SrPtZn2 (space group R-3m) by HSE06 => unit cell volume (hexagonal axes, 12 atoms) 270.7 Å³
MgCo2S4 (space group Fd-3m) by SCAN => volume of the conventional unit cell (Z = 8) 925.4 Å³, volume per atom 16.53 Å³
Mg3Se2S (space group Cc) by r²SCAN+rVV10 => conventional cell volume (24 atoms) 595.2 Å³
ScB3As4 (space group P-4m2) by PBEsol => cell volume V 128.0 Å³, number of atoms in the cell 8, volume per atom 16.00 Å³
B3AsO6 (space group C2) by r²SCAN => unit cell volume (Z = 2) 214.8 Å³, volume per atom 10.74 Å³
W10S19 (space group Pmc21) by r²SCAN+rVV10 => volume of the conventional unit cell (58 atoms) 1059 Å³
CsKBr2 (space group R-3m) by PET-MAD-S 1.6 (machine-learned potential) => volume of the unit cell (hexagonal axes) 503.6 Å³, number of formula units Z 3
MgCuF4 (space group Cmmm) by SevenNet-l3i5 (machine-learned potential) => volume of the conventional unit cell 138.3 Å³, number of atoms in the cell 12
NiPtS2 (space group I4122) by PET-OMat-S (machine-learned potential) => cell volume (Z = 4) 279.0 Å³, volume per atom 17.44 Å³
Bi2MnO4 (space group Imm2) by r²SCAN+U => cell volume V (Z = 2) 210.3 Å³
Ga2TeSe (space group P-3m1) by r²SCAN+rVV10 => conventional cell volume 219.7 Å³, number of formula units Z 2, volume per atom 27.46 Å³
Pd2B (space group C2/m) by SevenNet-0 (machine-learned potential) (remark: doubtful: it relaxed to a cell whose proportions differ from the given one's by over 8%) => volume of the conventional unit cell 148.5 Å³, number of formula units Z 4, volume per atom 12.38 Å³
Hf2AlN (space group R-3m) by MACE-MPA-0 (machine-learned potential) => conventional cell volume (hexagonal axes) 188.4 Å³, number of atoms in the cell 12
Ba2Pt3AgSn4 (space group P-4m2) by r²SCAN => volume of the conventional unit cell (10 atoms) 247.1 Å³, volume per atom 24.71 Å³
YGa3N4 (space group Cm) by r²SCAN => unit cell volume (Z = 2) 207.8 Å³
HfWC (space group P3m1) by LDA => cell volume 40.52 Å³, number of atoms in the cell 3
Ba3Mg7Ga4 (space group C2/m) by r²SCAN => volume of the conventional unit cell (Z = 2) 755.7 Å³, volume per atom 26.99 Å³
LaYPdCu (space group Amm2) by optB88-vdW => unit cell volume 189.4 Å³, number of atoms in the cell 8
WNbSi2 (space group R-3m) by PET-OMat-S (machine-learned potential) => cell volume (hexagonal axes, Z = 3) 197.7 Å³, volume per atom 16.48 Å³
BiAsTe3 (space group R3m) by HSE06+D3 => unit-cell volume (hexagonal axes, Z = 3) 460.3 Å³
Zn2Sc6O (space group Fm-3m) by r²SCAN => conventional cell volume (36 atoms) 670.3 Å³
CsZn2I5 (space group C2) by AM05 => unit cell volume 721.2 Å³, number of atoms in the cell 16, volume per atom 45.08 Å³
Sr2Y2CP2 (space group P4mm) by r²SCAN => volume of the unit cell (14 atoms) 399.1 Å³
TaW4Mo (space group P-3m1) by PET-OMAD-S (machine-learned potential) => volume of the conventional unit cell 95.45 Å³, number of atoms in the cell 6
chalcopyrite AgAlS2 (space group I-42d) by LDA => volume of the unit cell (16 atoms) 321.5 Å³
La2HfN2S2 (space group P-6m2) by PBE => unit-cell volume (Z = 1) 142.9 Å³
CsCo2Se2 (space group I4/mmm) by PBEsol => unit cell volume 209.8 Å³, number of formula units Z 2, volume per atom 20.98 Å³
MnPd3 (space group P63/mmc) by r²SCAN => unit cell volume 119.4 Å³, number of formula units Z 2, volume per atom 14.92 Å³
SnSi23O48 (space group C2) by r²SCAN => volume of the unit cell 1843 Å³, number of atoms in the cell 144, volume per atom 12.80 Å³
zinc-blende CdTe by PET-OMat-S (machine-learned potential) => conventional cell volume 291.1 Å³, number of atoms in the cell 8, volume per atom 36.38 Å³
PbInFeF6 (space group P3m1) by r²SCAN+rVV10 => unit cell volume (9 atoms) 129.4 Å³
ScGa3Al2 (space group P4/mmm) by r²SCAN => unit cell volume 201.4 Å³, number of formula units Z 2, volume per atom 16.78 Å³